Simulation summary

F$_{6}$RhTl$_{2}$ in P$\bar{3}$m1
functional: DFT (r2SCAN)
electron density of states mass: 14 m_e
effective density of conduction states at 300 K: 1.3e+21 per cm³
distance to the next conduction band of its spin: 2.08 eV
hole mass: 5.7 m_e
hole density of states mass: 11 m_e
effective density of valence states at 300 K: 9.3e+20 per cm³

LuO$_{8}$RbSe$_{2}$ in P$\bar{3}$
functional: DFT (r2SCAN)
electron density of states mass: 0.59 m_e
effective density of conduction states at 300 K: 1.1e+19 per cm³
distance to the next conduction band: 1.23 eV
hole mass: 7.4 m_e
hole density of states mass: 10 m_e
effective density of valence states at 300 K: 8.1e+20 per cm³

GaTe (gallium monotelluride) in R$\bar{3}$m
functional: r²SCAN+rVV10
electron density of states mass: 0.56 m_e
effective density of conduction states at 300 K: 1.1e+19 per cm³
distance to the next conduction band: 1.32 eV
hole mass: 0.26 m_e
hole density of states mass: 0.40 m_e
effective density of valence states at 300 K: 6.3e+18 per cm³
lab value: GaTe (monoclinic, C2/m): hole mass = 1.34 m_e

At$_{2}$Dy$_{2}$Ge in R$\bar{3}$m
functional: r²SCAN+rVV10
electron density of states mass: 1.7 m_e
effective density of conduction states at 300 K: 5.5e+19 per cm³
distance to the next conduction band: 2.49 eV
hole mass: 0.68 m_e
hole density of states mass: 1.4 m_e
effective density of valence states at 300 K: 4.1e+19 per cm³

F$_{4}$ORb$_{2}$Te in Cmcm
functional: DFT (r2SCAN)
electron density of states mass: 2.8 m_e
effective density of conduction states at 300 K: 1.2e+20 per cm³
distance to the next conduction band: 0.21 eV
hole mass: 25 m_e
hole density of states mass: 33 m_e
effective density of valence states at 300 K: 4.7e+21 per cm³

C$_{13}$H$_{11}$N$_{3}$OS in P$\bar{1}$
functional: r²SCAN+rVV10
electron density of states mass: 6.1 m_e
effective density of conduction states at 300 K: 3.8e+20 per cm³
distance to the next conduction band: 0.01 eV
hole mass: 20 m_e
hole density of states mass: 10 m_e
effective density of valence states at 300 K: 8e+20 per cm³

AgF$_{6}$FeNi in P$\bar{3}$1c
functional: r²SCAN+U
electron density of states mass: 40 m_e
effective density of conduction states at 300 K: 6.4e+21 per cm³
distance to the next conduction band of its spin: 0.01 eV
hole mass: 7.9 m_e
hole density of states mass: 9.7 m_e
effective density of valence states at 300 K: 7.5e+20 per cm³

K3BiBr6 in P21/c
functional: r²SCAN+rVV10
electron density of states mass: 2.6 m_e
effective density of conduction states at 300 K: 1e+20 per cm³
distance to the next conduction band: 0.00 eV
hole mass: 4.9 m_e
hole density of states mass: 6.7 m_e
effective density of valence states at 300 K: 4.4e+20 per cm³